Simulation summary

1. Nb3W2Mo (Amm2): SCAN+rVV10 volume of the conventional unit cell (12 atoms) 197.3 Å³
2. V2B2N2(BF4)F3 (P-6c2): r²SCAN+U+rVV10 conventional cell volume 717.4 Å³, number of atoms in the cell 56, volume per atom 12.81 Å³
3. BaMgBe2Cl8 (R-3): r2SCAN cell volume (hexagonal axes) 794.5 Å³, number of atoms in the cell 36
4. Y2Ag3In (Fmmm): r2SCAN unit cell volume 1086 Å³, number of atoms in the cell 48